Calculated properties

* Ga2FeAsS3 (space group Cm): AM05 (remark: not the ground state) total magnetic moment 4.38 μB/formula unit
* MoCoP (space group P-62m): r²SCAN total spin moment 0.20 μB per formula unit
* InGeSi (space group P-3m1): r²SCAN magnetic moment per formula unit 0.00 μB
* IrW2Te4I3 (space group P312): r2SCAN+D4 total spin moment 0.00 μB/formula unit
* CaMn4O5 (space group I-4): r2SCAN+U magnetic moment 0.00 μB/formula unit
* Fe2CoGe (space group P4/mmm): r²SCAN magnetic moment 7.26 μB per formula unit
* Sn4AsSe3 (space group Pm-3m): r2SCAN+rVV10 total spin moment per formula unit 0.00 μB
* GaO (space group P6_3/mmc): r²SCAN total magnetic moment 0.00 μB/formula unit
* BaLu2O4 (space group Cmcm): r²SCAN magnetic moment 0.00 μB per formula unit
* Rb2Ag2HfS4 (space group C222): r2SCAN+rVV10 net magnetic moment per f.u. 0.00 Bohr magnetons
* U2GeSe (space group C2/c): r2SCAN+D4 total spin moment per formula unit 0.00 μB
* LiLaTiO4 (space group P4/nmm): r²SCAN total magnetic moment 0.00 μB/formula unit
* K6Pr4Te5 (space group P-3m1): r²SCAN (remark: 4f moments left out) total magnetic moment 0.00 μB per formula unit
* EuOs4Sb12 (space group Im-3): HSE06+D3 (remark: in its own antiferromagnetic order) net moment 0.00 μB/formula unit
* La4ScTe5 (space group R-3m): r²SCAN magnetic moment per formula unit 0.00 μB
* Ba3MgO4 (space group Pnma): r2SCAN+rVV10 magnetic moment per formula unit 0.00 μB
* Ag2MnCO2F6 (space group P-1): r²SCAN (remark: the magnetic order is undecided) magnetic moment 3.0 μB per formula unit
* Pd2FeAu (space group P4/mmm): HSE (remark: doubtful: it relaxed to a cell whose proportions differ from the given one's by over 8%) net moment 4.07 μB/formula unit
* YCuF6 (space group R-3): LDA+U (remark: other calculations of this phase find no net moment) total magnetic moment 2.0 μB/formula unit
* K2Sb2Fe2O7 (space group P-3m1): r²SCAN net moment 0.00 μB/formula unit
* RbLiHfTe3 (space group P21/m): r²SCAN total magnetic moment 0.00 μB per formula unit
* FeGe2SbO8 (space group Pm): r2SCAN+U total magnetic moment 0.00 μB/formula unit
* NdFe2Si2 (space group I4/mmm): r²SCAN (remark: 4f moments left out) total magnetic moment 5.09 μB/formula unit
* Sc2Br3Cl3 (space group R3): r2SCAN+D4 net moment per formula unit 0.00 μB
* Nb5Pt3 (space group C2): GGA-PBE net magnetic moment per f.u. 0.00 Bohr magnetons
* ScRuCu2 (space group P4/mmm): r²SCAN total spin moment 0.53 μB/formula unit
* Hf3ZrO8 (space group I-42m): r²SCAN total spin moment per formula unit 0.00 μB
* FeNiPt6 (space group P4/mmm): r²SCAN net magnetic moment 6.12 μB/formula unit
* Cs2BrCl5 (space group P2_1/m): r2SCAN+rVV10 total spin moment 0.00 μB per formula unit
* NbNi2Zn (space group Fm-3m): r²SCAN total spin moment per formula unit 0.00 μB
* Fe2Pd8Ag (space group C2/m): PBEsol+SOC total magnetic moment 8.59 μB per formula unit
* Co5Ti (space group Amm2): BLYP (remark: another spin order may be lower) net magnetic moment per f.u. 4.85 Bohr magnetons